First-principles data

crystal & symmetry & system & functional & result \\
\hline
Y3MgAgAu2Ga2 & Amm2 & - & r2SCAN meta-GGA & ħω_p 3.78 eV; root-mean-square Fermi velocity 4.86 ×10⁵ m/s; ρ·λ 18.1 ×10⁻¹⁶ Ω m²; smallest principal plasma frequency 2.52 eV; largest intraband plasma frequency 5.37 eV; ρ × λ (best axis) 9.06 ×10⁻¹⁶ Ω m² \\
Al5P3S3 & Pmm2 & at 600 K & r2SCAN meta-GGA & third-order anharmonic force in classically sampled thermal configurations as a percent of the harmonic force 23; % of heat-carrying phonon scattering from 4ph processes 19; percentage contribution of tunneling to thermal conductivity 2 \\
Cs$_2$RuZnC$_6$N$_6$ & Fm-3m & - & HSE06 hybrid DFT & calculated smallest direct gap 6.134 eV \\
LiMgPSe4 & I-4 & - & r²SCAN+rVV10 & convex hull distance ΔE$_{hull}$ 77 meV atom⁻¹; cohesive energy of the solid 3.31 eV atom⁻¹; density ρ 3.46 g/cm³ \\